Simulation summary

Sn(101)/single-layer MoS2 by r2SCAN+rVV10 -> ideal work of separation (unrelaxed) 0.405 J/m², vertical separation d_z at the interface 3.13 Å, work function Φ of the contact 4.13 eV, VL shift on addition of the two-dimensional layer 0.455 eV
Ga(010)/single-layer arsenene by r2SCAN+rVV10 (remark: the sheet didn't stay whole) -> ideal work of separation (unrelaxed) 1.268 J/m², vertical separation d_z at the interface 2.385 Å, work function Φ of the contact 4.908 eV, VL shift on addition of the two-dimensional layer -0.625 eV
CoSi2(111)/single-layer GaS by r2SCAN+rVV10 -> ideal work of separation (unrelaxed) 0.274 J/m², vertical separation d_z at the interface 3.36 Å, work function Φ of the contact 5.30 eV, VL shift on addition of the two-dimensional layer -0.201 eV
RhTe2/single-layer ZrSe2 by r2SCAN+rVV10 -> ideal work of separation (unrelaxed) 0.316 J/m², vertical separation d_z at the interface 3.243 Å, work function Φ of the contact 5.188 eV, VL shift on addition of the two-dimensional layer 0.006 eV